Computed values

CoBiSrSbO₆ in Pc was studied in r²SCAN+U, where its conventional cell volume (40 atoms) equals 518.8 Å³.
K2IBr3 in C2/m was studied in PET-OMAD-S (machine-learned potential), where its volume of the unit cell equals 478.3 Å³ and its number of formula units Z equals 2.